When Gd3Pt (Pnma) is calculated with r2SCAN, the unit cell volume is 462.4 Å³, the number of atoms in the cell is 16 and the volume per atom is 28.90 Å³.

We ran revTPSS on Cs2InSb (#38) and found that its cell volume V (8 atoms) is 394.1 Å³.

When cobalt(II) selenide (#194) is calculated with WC, the unit cell volume (Z = 2) is 58.10 Å³.

We ran PBEsol on defect stannite zinc indium selenide and found that its cell volume (14 atoms) is 371.0 Å³.

We ran r2SCAN on Ti2WZn (#225) and found that its conventional cell volume is 248.6 Å³ and its number of atoms in the cell is 16.

We ran vdW-DF on barium bromoiodide (#216) and found that its unit cell volume (Z = 4) is 531.1 Å³.

We ran r²SCAN+D4 on rhombohedral chromium(III) bromide and found that its volume of the unit cell (hexagonal axes) is 646.1 Å³ and its number of atoms in the cell is 24.

When CaRu2 (#227) is calculated with r2SCAN, the conventional cell volume is 429.6 Å³ and the number of formula units Z is 8.

When Rb2PtAs2 (#63) is calculated with r2SCAN, the cell volume V (Z = 4) is 661.4 Å³ and the volume per atom is 33.07 Å³.

We ran r²SCAN+rVV10 on Rb2B2P2S9 (#31) and found that its volume of the unit cell (30 atoms) is 711.0 Å³.

We ran PET-MAD-S 1.6 (machine-learned potential) on HfZrH4 (#166) and found that its unit cell volume (hexagonal axes) is 161.9 Å³ and its number of formula units Z is 3.

We ran PBE on B1 rubidium chloride and found that its volume of the conventional unit cell (8 atoms) is 301.2 Å³ and its volume per atom is 37.65 Å³.